First-principles data

Calculations on UGe3 (Pm-3m) with DFT-HSE06 yield a unit cell volume (Z = 1) of 71.93 Å³.

Calculations on Ti2Au4Ni2B (I4/mmm) with DFT-HSE06 yield a unit cell volume of 268.7 Å³ and a number of formula units Z of 2.

With DFT-PBEsol, we obtain for α-PbO2-type SnO2 (Pbcn) a unit cell volume (Z = 4) of 143.2 Å³.

Calculations on Fe7Co (Im-3m) with r2SCAN+rVV10 yield a unit cell volume of 183.4 Å³ and a number of atoms in the cell of 16.